When ScIrC (space group P213) is calculated with r²SCAN, the volume of the conventional unit cell is 163.3 Å³ and the number of formula units Z is 4.